1. Rb4GeSiS6 (space group Cm): r2SCAN+rVV10 energy above the ground-state hull 1 meV/atom, crystal binding energy relative to isolated atoms 3.78 eV/atom, ρ 2.98 g cm⁻³
2. C9H13N5O3 (space group P-1): r2SCAN+rVV10 energy above the ground-state hull 132 meV/atom, crystal binding energy relative to isolated atoms 4.75 eV/atom, ρ 1.56 g cm⁻³
3. RbKIn2Br4 (space group P2/m): r2SCAN+rVV10 energy above the ground-state hull 59 meV/atom, crystal binding energy relative to isolated atoms 2.93 eV/atom, ρ 3.81 g cm⁻³
4. Ba2LaNbO6 (space group Fm-3m): r²SCAN energy above the ground-state hull 26 meV/atom, crystal binding energy relative to isolated atoms 6.42 eV/atom, ρ 6.08 g cm⁻³
5. C24H16O4 (space group C2): r2SCAN+rVV10 energy above the ground-state hull 221 meV/atom, crystal binding energy relative to isolated atoms 5.44 eV/atom, ρ 1.55 g cm⁻³
6. AgNi(CO3)2 (space group C2/c): r2SCAN+U energy above the ground-state hull 82 meV/atom, ρ 4.53 g cm⁻³
7. In3Sb5O12 (space group I-43m): r²SCAN energy above the ground-state hull 6 meV/atom, crystal binding energy relative to isolated atoms 4.27 eV/atom, ρ 6.42 g cm⁻³, formation energy with SOC -1.556 eV/atom
8. C13H12N4O3S (space group P21/m): r2SCAN+rVV10 energy above the ground-state hull 214 meV/atom, crystal binding energy relative to isolated atoms 5.02 eV/atom, ρ 1.57 g cm⁻³
9. Sc2ZrF11 (space group Ibam): r²SCAN energy above the ground-state hull 70 meV/atom, crystal binding energy relative to isolated atoms 5.49 eV/atom, ρ 3.44 g cm⁻³
10. CuPt-ordered InGaP2: r²SCAN energy above the ground-state hull 42 meV/atom, crystal binding energy relative to isolated atoms 3.41 eV/atom, ρ 4.45 g cm⁻³
11. Cs3Na2InI6 (space group C2/m): r2SCAN+rVV10 energy above the ground-state hull 62 meV/atom, crystal binding energy relative to isolated atoms 2.75 eV/atom, ρ 4.07 g cm⁻³, formation energy with SOC -1.403 eV/atom
12. Rb3Ac2USe6 (space group C2/m): r2SCAN+rVV10 energy above the ground-state hull 7 meV/atom, crystal binding energy relative to isolated atoms 4.63 eV/atom, ρ 5.66 g cm⁻³, formation energy with SOC -1.913 eV/atom
13. GdCo2CmO6 (space group Pmc21): r2SCAN+U (remark: One compound that might be among its lowest competing phases, Co3Cm4O10 (structure by analogy, space group P2_1/c, with 68 atoms in its primitive cell), went uncalculated, so the energy above the hull may be too low) energy above the ground-state hull 21 meV/atom
14. C16H13N3O6S (space group P-1): r2SCAN+rVV10 energy above the ground-state hull 308 meV/atom, crystal binding energy relative to isolated atoms 5.06 eV/atom, ρ 1.63 g cm⁻³
15. SmCrS3 (space group Pnma): r²SCAN (remark: 4f levels left out) energy above the ground-state hull 0.0 meV/atom, ρ 5.29 g cm⁻³, total magnetic moment without the 4f contribution 0.00 μB per formula unit
16. low-temperature tetragonal Pr2NiO4: r2SCAN+U (remark: 4f levels left out) energy above the ground-state hull 10 meV/atom, ρ 7.17 g cm⁻³, total magnetic moment without the 4f contribution 0.00 μB per formula unit
17. SrLa2Fe2O7 (space group I4mm): r2SCAN+U energy above the ground-state hull 31 meV/atom, ρ 6.29 g cm⁻³
18. BaSrH2F6 (space group C2/c): r²SCAN energy above the ground-state hull 35 meV/atom, crystal binding energy relative to isolated atoms 4.58 eV/atom, ρ 4.39 g cm⁻³
19. CsNiPS4 (space group I4/mcm): r2SCAN+rVV10 energy above the ground-state hull 48 meV/atom, crystal binding energy relative to isolated atoms 3.81 eV/atom, ρ 2.78 g cm⁻³
20. SrCaV(PO4)2 (space group P-1): r2SCAN+U energy above the ground-state hull 29 meV/atom, ρ 3.70 g cm⁻³
21. K2Ca2BiSb (space group P4mm): r2SCAN+rVV10 energy above the ground-state hull 11 meV/atom, crystal binding energy relative to isolated atoms 2.85 eV/atom, ρ 3.46 g cm⁻³, formation energy with SOC -0.909 eV/atom
22. KBaI2Br (space group Cmcm): r2SCAN+rVV10 energy above the ground-state hull 85 meV/atom, crystal binding energy relative to isolated atoms 3.52 eV/atom, ρ 3.92 g cm⁻³, formation energy with SOC -2.004 eV/atom
23. C8H6N4O2 (space group P21/c): r2SCAN+rVV10 energy above the ground-state hull 294 meV/atom, crystal binding energy relative to isolated atoms 5.14 eV/atom, ρ 1.67 g cm⁻³
24. Sc3Ga5O12 (space group Ia-3d): r²SCAN energy above the ground-state hull 51 meV/atom, crystal binding energy relative to isolated atoms 5.72 eV/atom, ρ 5.26 g cm⁻³
25. C24H18BrCo2KO8 (space group P-1): r2SCAN+rVV10 energy above the ground-state hull 212 meV/atom, crystal binding energy relative to isolated atoms 5.20 eV/atom, ρ 2.05 g cm⁻³
26. Nd3S2Br5 (space group Pnma): r2SCAN+rVV10 (remark: 4f levels left out) energy above the ground-state hull 0.0 meV/atom, ρ 5.37 g cm⁻³
27. Na2UBr6 (space group P-31m): r2SCAN+rVV10 energy above the ground-state hull 0.0 meV/atom, crystal binding energy relative to isolated atoms 3.60 eV/atom, ρ 4.40 g cm⁻³
28. RbLaHg2Br8 (space group P-1): r2SCAN+rVV10 energy above the ground-state hull 86 meV/atom, crystal binding energy relative to isolated atoms 2.83 eV/atom, ρ 4.93 g cm⁻³, formation energy with SOC -1.296 eV/atom
29. Ag3VO4 (space group P-43n): r²SCAN energy above the ground-state hull 33 meV/atom, crystal binding energy relative to isolated atoms 4.31 eV/atom, ρ 6.41 g cm⁻³
30. C4H2ClF6N3O (space group P-1): r2SCAN+rVV10 energy above the ground-state hull 298 meV/atom, crystal binding energy relative to isolated atoms 4.36 eV/atom, ρ 2.13 g cm⁻³
31. KSrBiCl6 (space group P-31c): r2SCAN+rVV10 energy above the ground-state hull 49 meV/atom, crystal binding energy relative to isolated atoms 3.49 eV/atom, ρ 3.11 g cm⁻³, formation energy with SOC -1.967 eV/atom
32. K2AgAl3F12 (space group R-3m): r²SCAN energy above the ground-state hull 11 meV/atom, crystal binding energy relative to isolated atoms 4.86 eV/atom, ρ 3.39 g cm⁻³